DFT results

compound & symmetry & case & experiment & functional & remark & result \\
\hline
Li2TlLaO4 & I-42m & - & - & r2SCAN shifted to the HSE06 gap & - & refractive index extrapolated to infinite wavelength 2.08; optical permittivity ε$_{opt}$ 4.31; refractive index n (λ = 589 nm) 2.16; long-wavelength birefringence 0.006; optical anisotropy Δn (589 nm) 0.009; constringence 17 \\
(001)-oriented monoclinic SrP$_2$O$_6$ surface & P2$_1$/c & - & - & r²SCAN & - & surface energy per unit area 0.56 J m⁻² \\
monoclinic U$_2$Rb$_2$O$_7$ & P2$_1$/c & hole-type charge carriers & - & HSE06 with spin–orbit coupling & - & peak τ-scaled power factor σS²/τ at 300 K 6.4 ×10¹⁰ W/(m K² s); peak τ-scaled power factor σS²/τ at 600 K 11 ×10¹⁰ W/(m K² s); peak τ-scaled power factor σS²/τ at 900 K 13 ×10¹⁰ W/(m K² s) \\
hexagonal GaZn$_2$O$_2$N & P6$_3$mc & - & - & r2SCAN+rVV10 & - & shear modulus 61 GPa; Young's modulus 163 GPa \\
Sr3LaWN5 & P2/c & - & - & r²SCAN & - & ρ 6.03 g/cc; signed distance to the hull of all other phases (positive above) 43 meV per atom; cohesive energy per atom 5.33 eV per atom \\
Sr2MnSb2 & Pnma & (010) surface, ending in SrSb over Mn, from the bulk band edges & - & HSE & - & conduction band minimum below the vacuum level 2.66 eV \\
tetragonal AgCu$_2$AsTe$_4$ & I$\bar{4}$2m & - & - & r²SCAN & - & bulk elastic modulus 52 GPa \\
RbKMgCl4 & I4mm & - & - & r2SCAN+rVV10 & - & m$_e$* 0.42 m_e \\
monoclinic RhAlCa$_2$O$_6$ & C2/m & - & - & r²SCAN & - & number of electrons in occupied 3p states per Al atom 0.6; occupied Al 3p band centre relative to E$_F$ -4.95 eV; number of electrons in occupied 4d states per Rh atom 6.7; occupied Rh 4d band centre relative to E$_F$ -4.37 eV; number of electrons in occupied 2p states per O atom 5.1; occupied O 2p band centre relative to E$_F$ -3.13 eV \\
CsCl-type AgYb & - & - & - & r²SCAN & - & distance between the nearest ytterbium and silver atoms 3.13 angstrom \\
tetragonal Pd$_2$BaP$_4$ & I4/mmm & - & - & r²SCAN & - & ΔH$_f$ -0.76 eV per atom \\
tetragonal ordered Ge$_{0.5}$Si$_{0.5}$O$_2$ & I-4 & - & - & r2SCAN with the gap of HSE06, with independent particles & - & optical constant k of the film at 193 nm 0.00; film n at 193 nm 1.68 \\
monoclinic Fe$_2$O$_3$ & C2/m & - & Fe2O3 (hematite, R-3c): density = 5.27 g/cm³ (X-ray) & r2SCAN+U & - & ρ 4.78 g/cc; signed distance to the hull of all other phases (positive above) 45 meV per atom \\
monoclinic YCa$_2$NaCl$_8$ & P2/m & - & - & r2SCAN+rVV10 shifted to the HSE06 gap & - & E$_{onset}$ (direct absorption, α = 1/μm) 6.35 eV; computed absorption onset energy minus bandgap 0.12 eV; E$_{onset}$ (direct absorption, α = 10/μm) 6.56 eV; α$_{direct}$ at λ = 589 nm 0.00 per μm; ideal PCE at 0.5 μm absorber thickness (direct transitions only) 0.0 % \\
orthorhombic NdLa$_3$O$_4$Se$_3$ & Amm2 & - & - & r²SCAN & 4f levels left out & E_above_hull 0.0 meV per atom; ρ 6.23 g/cc \\
tetragonal GeNb$_2$GaSb$_2$ & P-4m2 & - & - & PBEsol+DMFT & - & largest screened d-shell local moment in the paramagnetic phase 0.093 μB; largest instantaneous d-shell magnetic moment 1.737 μB; mass enhancement factor 1.095 \\